DFT results

## monoclinic O7V2Y2 (C2/m, no. 12)
HISS results
remark: another spin order may be lower
total magnetic moment: 2.00 μB/formula unit